Simulation summary

Task: estimate the r²SCAN+rVV10 result for the monoclinic Ni3Sn4(100)/cubic CoSi2(111) interface.
Answer: separation work 2.75 J/m^2, shortest nearest-neighbour distance across the interface 2.26 Å and contact potential difference (CPD) -0.921 eV

Q: What does r²SCAN+rVV10 with HSE06 band edges give for a terbium substitutional on barium (Tb_Ba) in Ba2ZnSb2 (Ibam) (in the growth that favours it most)?
A: The energy of formation for net charge +1 with the electron chemical potential at the VBM is 0.64 eV and the energy of formation for net charge 0 with the electron chemical potential at the VBM is 1.41 eV.